zinc-blende ZnSe in F-43m, N_Se–Al_Zn complex / HSE06 (remark: shallow levels aren't counted) / only thermodynamically stable charge state: 0 e